We ran r2SCAN on hexagonal TbPo [P$\bar{6}$m2] and found that its volume of the conventional unit cell is 63.78 Å³ and its number of formula units Z is 1.
We ran rVV10 on trigonal TaSn$_3$SSe$_7$ [P3m1] and found that its volume of the conventional unit cell (12 atoms) is 307.4 Å³.
We ran PBE on orthorhombic LiBaCaAu [Pmmn] and found that its volume of the conventional unit cell is 266.2 Å³ and its number of atoms in the cell is 8.
We ran r2SCAN+rVV10 on monoclinic CaLa$_2$YSb$_4$ [P2/m] and found that its volume of the conventional unit cell (8 atoms) is 262.3 Å³ and its volume per atom is 32.79 Å³.